| crystal | space group | case | functional | remark | result |
|---|---|---|---|---|---|
| Ru$_3$MoN$_2$ | P3m1, no. 156 | - | PBEsol+DMFT | - | largest screened d-shell local moment in the paramagnetic phase 0.153 μ_B; largest unscreened (instantaneous) d-shell local moment 1.748 μ_B; ratio of the quasiparticle effective mass to the band mass 1.183 |
| rhombohedral LaCuO$_2$(01$\bar{1}$2) with a hexagonal TaS$_2$(0001) overlayer | - | - | r2SCAN+rVV10 with HSE06 band edges | this method failed a lab check: a barrier's change between two metals on one substrate | n-type barrier height 2.93 eV; p-type barrier height 0.88 eV |
| AuB | P4/nmm, no. 129 | constrained to the IrB lattice | AM05 | - | density of electronic states g(E) within roughly 0.2 eV on either side of the Fermi level 0.317 states/eV per atom |
| NH$_4$NaPO$_3$F·H$_2$O | Pc, no. 7 | - | r2SCAN+rVV10 | - | hull distance 18 meV per atom; cohesive energy E$_c$ 4.07 eV/atom; crystal density 2.02 g/cm^3 |
| InGa$_4$BAs$_6$ | P3m1, no. 156 | - | PET-MAD-S 1.6+D3(BJ) (machine-learned potential) | - | incompressibility 71 GPa |
| SrPd(IO$_3$)$_4$ | P1, no. 1 | - | r2SCAN | - | shortest I–O bond length 1.80 Å; shortest Pd–O bond length 1.99 Å; shortest Sr–O bond length 2.58 Å |
| PtAlSi | F$\bar{4}$3m, no. 216 | - | r2SCAN | - | mean net atomic charge of Pt from Bader analysis -2.83 e; mean net atomic charge of Al from Bader analysis 2.19 e; mean net atomic charge of Si from Bader analysis 0.65 e |
| PbMnIn$_4$S$_8$ | R3m, no. 160 | - | r2SCAN | - | Pb 6s PDOS at E$_F$ (states/eV/Pb atom) 0.17; Pb 6p PDOS at E$_F$ (states/eV/Pb atom) 0.025; Mn 3d PDOS at E$_F$ (states/eV/Mn atom) 0.14; In 5s PDOS at E$_F$ (states/eV/In atom) 0.035; In 5p PDOS at E$_F$ (states/eV/In atom) 0.011; S 3p PDOS at E$_F$ (states/eV/S atom) 0.11 |